We ran LDA on BVO4 (#141) and found that its volume of the conventional unit cell (Z = 4) is 185.0 Å³.

When CaIrZn3 intermetallic (#129) is calculated with r2SCAN, the volume of the conventional unit cell is 192.3 Å³ and the number of atoms in the cell is 10.

When Ta4BeSi3As4 (#115) is calculated with r2SCAN, the volume of the conventional unit cell (12 atoms) is 189.6 Å³ and the volume per atom is 15.80 Å³.

We ran revPBE on B3PAsSb (#156) and found that its volume of the conventional unit cell (Z = 1) is 88.76 Å³.